r2SCAN run on Al2CePd5 (I4/mmm, no. 139) finished: 5d orbital population per Ce atom (occupied states) = 2.2, occupied Ce 5d band center relative to the Fermi level = -3.04 eV, 4f orbital population per Ce atom (occupied states) = 1.1, occupied Ce 4f band center relative to the Fermi level = -0.63 eV, 4d orbital population per Pd atom (occupied states) = 9.3, occupied Pd 4d band center relative to the Fermi level = -3.51 eV
r2SCAN run on BiLa3O4Se3 (Amm2, no. 38) finished: 5d orbital population per La atom (occupied states) = 1.3, VBM-referenced center of mass of the occupied La 5d partial DOS = -3.28 eV, 4f orbital population per La atom (occupied states) = 0.2, VBM-referenced center of mass of the occupied La 4f partial DOS = -2.51 eV, 6s orbital population per Bi atom (occupied states) = 1.8, VBM-referenced center of mass of the occupied Bi 6s partial DOS = -9.43 eV
r2SCAN+rVV10 run on Cl3GaNa (P2_1/c, no. 14) finished: 4s orbital population per Ga atom (occupied states) = 1.0, VBM-referenced center of mass of the occupied Ga 4s partial DOS = -6.22 eV, 4p orbital population per Ga atom (occupied states) = 1.6, 3p orbital population per Cl atom (occupied states) = 5.5, VBM-referenced center of mass of the occupied Cl 3p partial DOS = -2.20 eV
r2SCAN+rVV10 run on C14H18I2N2 (P21/c) finished: 5p orbital population per I atom (occupied states) = 5.8, VBM-referenced center of mass of the occupied I 5p partial DOS = -0.14 eV
r2SCAN run on La3Ag2Au (Cmmm) finished: 5d orbital population per Au atom (occupied states) = 9.5, occupied Au 5d band center relative to the Fermi level = -4.93 eV
r2SCAN run on K2O4RbTc (I-42m, no. 121) finished: 4p orbital population per Rb atom (occupied states) = 5.9, VBM-referenced center of mass of the occupied Rb 4p partial DOS = -11.85 eV, 3p orbital population per K atom (occupied states) = 5.9, VBM-referenced center of mass of the occupied K 3p partial DOS = -14.07 eV, 4d orbital population per Tc atom (occupied states) = 4.7, VBM-referenced center of mass of the occupied Tc 4d partial DOS = -4.89 eV
r2SCAN run on aluminum arsenate (Cmcm, no. 63) finished: 2p orbital population per O atom (occupied states) = 5.0, VBM-referenced center of mass of the occupied O 2p partial DOS = -3.06 eV
r2SCAN+rVV10 run on C14H12CuN2O10 (P-1) finished: 2p orbital population per N atom (occupied states) = 3.4, VBM-referenced center of mass of the occupied N 2p partial DOS = -5.20 eV, 1s orbital population per H atom (occupied states) = 0.5, VBM-referenced center of mass of the occupied H 1s partial DOS = -6.78 eV, 3d orbital population per Cu atom (occupied states) = 9.2, VBM-referenced center of mass of the occupied Cu 3d partial DOS = -1.98 eV
r2SCAN+U run on Co2O7PV (Cm, no. 8) finished: 2p orbital population per O atom (occupied states) = 5.0, VBM-referenced center of mass of the occupied O 2p partial DOS = -3.48 eV
r2SCAN run on BeF12Li6Zr (I4_1/amd, no. 141) finished: 4d orbital population per Zr atom (occupied states) = 1.5, VBM-referenced center of mass of the occupied Zr 4d partial DOS = -2.68 eV, 2p orbital population per F atom (occupied states) = 5.7, VBM-referenced center of mass of the occupied F 2p partial DOS = -1.34 eV
r2SCAN run on D022 GeMn3 finished: 3d orbital population per Mn atom (occupied states) = 5.8, occupied Mn 3d band center relative to the Fermi level = -2.80 eV, 4s orbital population per Ge atom (occupied states) = 1.5, occupied Ge 4s band center relative to the Fermi level = -10.04 eV, 4p orbital population per Ge atom (occupied states) = 3.4, occupied Ge 4p band center relative to the Fermi level = -4.38 eV
r2SCAN run on PdRhSb4 (P2_1/c, no. 14) finished: 4d orbital population per Rh atom (occupied states) = 8.4, occupied Rh 4d band center relative to the Fermi level = -2.52 eV, 4d orbital population per Pd atom (occupied states) = 9.2, occupied Pd 4d band center relative to the Fermi level = -3.48 eV, 5s orbital population per Sb atom (occupied states) = 1.7, occupied Sb 5s band center relative to the Fermi level = -9.08 eV